PdNi (space group Cmcm), ISPIN = 1 by r2SCAN => lattice parameter along the a axis 2.635 Å, cell length b 9.732 Å, lattice constant c 4.013 Å, mass per unit volume 10.66 g/cm^3, ⟨dNN⟩ 2.472 Å
Ta3TeBr4Cl3 (space group P3m1) by r2SCAN+rVV10 => tantalum electric field gradient (Vzz) -15.8 ×10²¹ V/m², quadrupole asymmetry parameter for tantalum 0.24, magnitude of CQ(Ta) 1213 MHz, highest nuclear quadrupole resonance frequency of tantalum 258 MHz, tellurium electric field gradient (Vzz) 3.32 ×10²¹ V/m², quadrupole asymmetry parameter for tellurium 0.00
LiTiPdAl (space group F-43m) by PBEsol => min. optical phonon freq. at Γ (imag. as negative) 213.6 cm⁻¹, direction-averaged optical dielectric constant 23.75, direction-averaged n(0) 4.873, signed birefringence (nε − nω) 0.000
Na2TbPuTe4 (space group P2/m) by r2SCAN+rVV10 (remark: 4f levels left out) => energy above the convex hull 0.0 meV per atom, mass per unit volume 6.26 g/cm^3, net magnetic moment excluding 4f moments 0.00 μB per formula unit
Ga2Al2GeO8 (space group C2/m), for T = 300 K by r2SCAN => median speed of heat-carrying phonons along the lowest-κ direction 3.3 km/s, median phonon lifetime (heat-carrying modes, minimum-κ direction) 24 ps
BaCrNiAs2 (space group I-4m2), at 8 GPa by SevenNet-l3i5 (machine-learned potential) (remark: doubtful: it relaxed to a cell whose proportions differ from the given one's by over 8%) => cell volume per atom 18.8 A^3/atom
LiTl2YbCl6 (space group P2_1/c) by r2SCAN+rVV10 => E_form -1.91 eV/atom
C16H11BrO (space group P1) by r2SCAN+D3(BJ) => mass per unit volume 1.677 g/cm^3, ⟨dNN⟩ 1.174 Å, lattice parameter along the a axis 3.858 Å, cell length b 6.470 Å, lattice constant c 12.29 Å, mean radius of the first coordination shell around the bromine site 1.896 Å
ScPtZn4 (space group Pmma) by r2SCAN => imaginary dielectric function ε2 (interband only) at 3 eV 12, imaginary dielectric function ε2 (interband only) at 5 eV 7.4
PdGeTe (space group P2_13) by r2SCAN+rVV10 => net magnetization 0.00 μB/atom
tetragonal PbTiO3(100)/RbGeI3(110) by r2SCAN+rVV10 with HSE06 band edges => valence band offset ΔEv (positive if lower in the substrate) -1.11 eV, conduction band offset ΔEc (positive if lower in the substrate) 1.39 eV
LaCo5Si3 (space group Cmcm) by r2SCAN => net magnetization 0.00 μB/atom
Ba2ScTaO6 (space group Fm-3m), constrained to the Ba2FeTaO6 lattice by HSE06 => min. optical phonon freq. at Γ (imag. as negative) 100.9 cm⁻¹
PrW2Si2C (space group P4/mmm), (0 0 1) face, alternative termination by r2SCAN => surface energy σ 1.63 J/m2
Ba2Cu(PO4)2 (space group C2/m) by r2SCAN+U => magnitude of CQ(Cu) 46.8 MHz, highest nuclear quadrupole resonance frequency of copper 23.4 MHz, phosphorus electric field gradient (Vzz) -1.81 ×10²¹ V/m², quadrupole asymmetry parameter for phosphorus 0.92
SrNi2As2O8 (space group R-3), neutral O vacancy (4-fold site), 52-atom cell by PBEsol => total spin magnetic moment of the cell 16 Bohr magnetons, maximum spin magnetic moment on a single atom 1.565 Bohr magnetons
VSbF10 (space group P-1) by r2SCAN+rVV10 => C11 44.7 GPa, C12 11.7 GPa, C13 3.6 GPa, C22 26.9 GPa, C23 6.4 GPa, C33 27.0 GPa
NaSn(C2O4)F·H2O (space group P-1) by r2SCAN+rVV10 => O rms displacement from equilibrium along a, ⟨u_a²⟩^(1/2), at 298 K 0.128 Å, rms displacement u_rms of O along [010] at T = 298 K 0.183 Å, u_rms,∥c(O, 298 K) 0.133 Å, F rms displacement from equilibrium along a, ⟨u_a²⟩^(1/2), at 298 K 0.166 Å, rms displacement u_rms of F along [010] at T = 298 K 0.145 Å, u_rms,∥c(F, 298 K) 0.131 Å
CaO3 (space group Aea2) by HSE06+BSE => ground-state direct-exciton binding energy 2.375 eV
La2NiPt4Ga3 (space group P-4m2) by r2SCAN => reflectivity for light of wavelength 450 nm 45 %, reflectivity for light of wavelength 550 nm 55 %, reflectivity for light of wavelength 633 nm 61 %, reflectivity for light of wavelength 650 nm 63 %
Sn7SiGe8 (space group P1), neutral antisite Si on the Sn sublattice (Si_{Sn}) (site 1 of 7), 32-atom supercell, elemental reference states by SG4 (remark: doubtful: it includes the strain energy of another functional's geometry) => energy of formation 0.42 eV
C34H20F4O2 (space group P-1) by r2SCAN+rVV10 => C44 7.2 GPa, C55 13.2 GPa, C66 10.5 GPa, C14 0.1 GPa, C15 -5.9 GPa, C16 5.5 GPa
ScIrSi (space group P-62m) by r2SCAN => reflection dip wavelength λ_dip 480 nm, reflectivity at the dip 39 %
Sc3MgZn4 (space group I4/mmm) by r2SCAN => C11 156 GPa, C12 10.5 GPa, C13 61.6 GPa, C33 115 GPa, C44 71.9 GPa, C66 35.1 GPa
ScNi2Pt (space group P4/mmm) by r2SCAN => mean atoms-in-molecules (AIM) basin volume for Sc 9.2 Å3, mean atoms-in-molecules (AIM) basin volume for Ni 12.8 Å3, mean atoms-in-molecules (AIM) basin volume for Pt 19.8 Å3
C5H11Cl2NO2PtS (space group P1) by r2SCAN+rVV10 => electron DOS mass mde 11 m_0, NC (300 K) 9.6e+20 cm⁻³, energy offset of the second conduction band from the first 0.05 eV, hole mass 10 m_0, valence band DOS mass 8.4 m_0, valence-band effective DOS at room temperature 6.1e+20 cm⁻³
Tl3Ge2Cl7 (space group I4/mmm) by r2SCAN+rVV10 => cell volume per atom 28.6 A^3/atom
K3Cr4O12(PO4) (space group Cc) by r2SCAN shifted to the HSE06 gap => long-wavelength refractive index 1.84, optical dielectric constant 3.37, real refractive index (589 nm) 1.89, birefringence in the long-wavelength limit 0.140, birefringence value (Δn) at λ = 589 nm 0.158, Abbe's number 20
Zn4B2S6O25 (space group P-3) by r2SCAN => theoretical bandgap 5.62 eV
C13H11NO4 (space group P-1) by r2SCAN+rVV10 => nitrogen electric field gradient (Vzz) -7.35 ×10²¹ V/m², quadrupole asymmetry parameter for nitrogen 0.18, magnitude of CQ(N) 3.63 MHz, highest nuclear quadrupole resonance frequency of nitrogen 2.89 MHz
DyAlO3 (space group Pnma), hole carriers by r2SCAN + spin-orbit coupling => Seebeck coefficient S at T = 600 K and doping concentration 1e+18 cm⁻³ 789 μV/K, Seebeck coefficient S at T = 600 K and doping concentration 1e+19 cm⁻³ 590 μV/K, Seebeck coefficient S at T = 600 K and doping concentration 1e+20 cm⁻³ 394 μV/K, Seebeck coefficient S at T = 600 K and doping concentration 1e+21 cm⁻³ 212 μV/K
Au4AgIn (space group C2/m), -0.8% uniaxial strain along [001] by HSE06 => theoretical bandgap 0.00 eV